Simulation summary

- CuZn2AlS4 in I-4, tetragonal: HSE V/N 19.3 A^3/atom
- C14H12Br2O6Zn in C2/c, monoclinic: r2SCAN+rVV10 shifted to the HSE06 gap direct optical absorption onset E_onset at 1 μm⁻¹ 4.42 eV, computed absorption onset energy minus bandgap 0.01 eV, direct optical absorption onset E_onset at 10 μm⁻¹ 4.42 eV, α at 589 nm (direct transitions only) 0.00 per μm, limiting efficiency of a 0.5-micrometre-thick solar cell based on the direct absorption spectrum 0.0 %
- KBrCl6 in C2/m: PET-MAD-S 1.6 (machine-learned potential) V/N 31.6 A^3/atom
- Ti2N/Ga2AsSb(110): r2SCAN with HSE06 band edges (remark: this method failed its lab check) n-type Schottky barrier 0.02 eV, p-type Schottky barrier 0.39 eV
- SrMg2Bi2 in P-3m1, trigonal, absolute temperature 600 K: r2SCAN+rVV10 phononic part of the thermal conductivity 2.6 W/m·K, phonon thermal conductivity of the isotopically pure crystal 2.6 W/m·K, κ_L at 100 nm grain size 1.9 W/m·K, lattice thermal diffusivity 2.0 mm²/s, heat capacity at constant volume (C_v) 1.30 MJ/(m³ K), specific-heat-weighted anharmonic phonon linewidth in percent of frequency 2.4
- amorphous Al20La20O60, Si on the O site: HSE (remark: this method missed its lab check; a learned potential made the glass; only 3 of 6 sites gave a value) 1σ site-to-site variation in the vertical trap level above E_V, charge state change +2 to +1 0.26 eV, 1σ site-to-site variation in the vertical trap level above E_V, charge state change +1 to 0 0.12 eV
- Bi2CuMnO6 in C2, monoclinic: r2SCAN+U valence-band effective DOS at 300 K 1.4e+20 per cm³, energy offset ΔE to the next same-spin valence band 0.09 eV, depth of the opposite-spin valence-band top below the VBM 0.02 eV
- MgGeTeO6 in P-31c, trigonal: r²SCAN Fröhlich α (electrons) 1.58, electron polaron binding energy 123 meV, electron polaron effective mass 0.52 m0, average LO phonon energy 77 meV
- CaSnSe2 in P4/nmm, tetragonal: r2SCAN+rVV10 shifted to the HSE06 gap computed absorption onset energy minus bandgap 0.01 eV, direct optical absorption onset E_onset at 10 μm⁻¹ 1.41 eV
- rubidium tetrathiomolybdate (Rb2MoS4) in Pnma, orthorhombic, (100) surface, terminated by S over Rb: r2SCAN+rVV10 surface energy γ 0.28 J/m2
- rock-salt neptunium monosulfide(001) surface, film 13.5 angstroms in thickness: MACE-MPA-0 (machine-learned potential) surface energy γ 0.84 J/m2
- ordered Al0.8Ga0.2N in I-4, tetragonal: HSE computed direct gap E_g,dir 4.976 eV
- Ni2Si/InAlP2(110): r2SCAN with HSE06 band edges (remark: this method failed a lab check: a barrier's change between two contacts on one III–V crystal; this method failed a lab check: a barrier's change between two nitrides or other such compounds on Si or Ge) n-type Schottky barrier 1.08 eV, p-type Schottky barrier 1.15 eV
- Ga3BNP3 in Cm, on the lattice of Ga3BNAs3: GGA-PBEsol computed band gap E_g 0.00 eV
- Pd5TlAs in P4/mmm, tetragonal: r²SCAN ρ_a(300 K) 17 μΩ-cm, c-axis resistivity at 300 K 12 μΩ-cm
- hexagonal TaSi2(10-11) on top of hexagonal NbSi2(10-11): r2SCAN+rVV10 shortest interatomic distance across the interface 2.55 Å, Φ(TaSi2) − Φ(NbSi2) -0.434 eV
- RhPt3B in Immm, orthorhombic: r²SCAN imaginary part of the interband dielectric function at 3 eV 10, imaginary part of the interband dielectric function at 5 eV 7.5
- tristrontium tungstate (Sr3WO6) in C2/m, monoclinic: r²SCAN strongest IR peak position 544 1/cm, infrared intensity I_IR of the strongest IR-active phonon 1604 km/mol, summed IR intensity ΣI_IR 10098 km/mol, largest ω_LO among the polar modes 723 1/cm
- LiTbSe2 in R-3m, rhombohedral: r²SCAN Pugh's ratio B/G 1.66, P-wave velocity V_P 3.72 km s⁻¹, transverse speed of sound 2.15 km s⁻¹, average speed of sound 2.39 km s⁻¹, θ_D 249 K, minimum phonon thermal conductivity 0.55 W/m·K
- Y2CuAu3Ga4 in P-4m2, tetragonal: r²SCAN (remark: metallic, and in good metals electrons carry most of the heat) Pugh's ratio B/G 3.56, P-wave velocity V_P 3.93 km s⁻¹, transverse speed of sound 1.78 km s⁻¹, average speed of sound 2.00 km s⁻¹, θ_D 224 K, minimum phonon thermal conductivity 0.59 W/m·K
- cubic AlAs(110) on top of orthorhombic Sb2Se3(100): r2SCAN+rVV10 work per unit area to separate the interface into two free surfaces 0.43 J/m2, shortest interatomic distance across the interface 2.53 Å, interfacial dipole 0.64 eV
- C12H13BrO2 in C2, monoclinic: r2SCAN+rVV10 C 2p electron count per atom (filled states) 2.8, carbon 2p band centre (filled states only, valence band top at zero) -4.50 eV, H 1s electron count per atom (filled states) 0.7, hydrogen 1s band centre (filled states only, valence band top at zero) -4.90 eV, O 2p electron count per atom (filled states) 4.5, oxygen 2p band centre (filled states only, valence band top at zero) -3.50 eV
- Be2SeS in I-42d, F on Se's site: DD-RSH-CAM E(+/0) - E_VBM 3.44 eV, E_CBM - E(+/0) 0.78 eV, E(0/−) - E_VBM 3.57 eV, E_CBM - E(0/−) 0.65 eV
- LaPtCuGe2 in P4/nmm, tetragonal: r²SCAN La 5d electron count per atom (filled states) 2.2, mean energy of the filled lanthanum 5d states measured from the Fermi level -2.69 eV, La 4f electron count per atom (filled states) 0.2, mean energy of the filled lanthanum 4f states measured from the Fermi level -1.88 eV, Pt 5d electron count per atom (filled states) 8.9, mean energy of the filled platinum 5d states measured from the Fermi level -4.11 eV
- Mg2Cd2S2TeSe in Pm, monoclinic: GGA-PBEsol formation energy -0.86 eV atom⁻¹
- SrPdSb3 in Pbcm, orthorhombic: r2SCAN+rVV10 Sr-site V_zz 1.38 ×10²¹ V/m², asymmetry parameter of the electric field gradient at Sr 0.18, Sr quadrupolar coupling constant C_Q (absolute value) 10.2 MHz, highest NQR transition frequency for Sr 1.69 MHz, Pd-site V_zz 3.04 ×10²¹ V/m², asymmetry parameter of the electric field gradient at Pd 0.68
- RuOCl2 in Immm, orthorhombic: r2SCAN+rVV10 average vibrational frequency of the ruthenium atoms 221 1/cm, average vibrational frequency of the oxygen atoms 500 1/cm, average vibrational frequency of the chlorine atoms 222 1/cm
- Cs2RbSbF6 in Fm-3m, cubic: PET-MAD-S 1.6 (machine-learned potential) lowest zone-centre optic mode frequency (negative when imaginary) -74.35 1/cm
- KZnUTe3 in P2_1/m, monoclinic: r2SCAN+rVV10 formation energy -0.96 eV atom⁻¹
- Pb2UP2O10 in C2/m: MACE-MPA-0 (machine-learned potential) (remark: doubtful: it relaxed to a cell whose proportions differ from the given one's by over 8%) formation energy -2.44 eV atom⁻¹
- Y7Au2Se2 in Imm2, orthorhombic: r²SCAN mean net atomic charge of Y from Bader analysis 1.31 e, mean net atomic charge of Au from Bader analysis -2.90 e, mean net atomic charge of Se from Bader analysis -1.69 e
- ordered In0.75Al0.25Sb in P-43m, cubic, conduction-band electrons: HSE06 + spin-orbit coupling maximum PF/τ at 300 K with a Seebeck coefficient of at least 100 μV/K in magnitude 0.76 ×10¹⁰ W/(m K² s)